DFT results

| Crystal | Symmetry | Functional | Result |
|---|---|---|---|
| cubic HfFe4Ga intermetallic | F-43m, no. 216 | r2SCAN with spin–orbit coupling | orbital moments (spins along a, Hf) -0.041 μB; orbital moments (spins along a, Fe) 0.049 μB |
| monoclinic sodium praseodymium erbium selenide Na2PrErSe4 | P2/m, no. 10 | r2SCAN+rVV10 | electron effective mass 0.52 electron masses |